BaThZr2ON4 in P4/mmm by r²SCAN -> conventional cell volume 140.7 Å³, number of atoms in the cell 9, volume per atom 15.63 Å³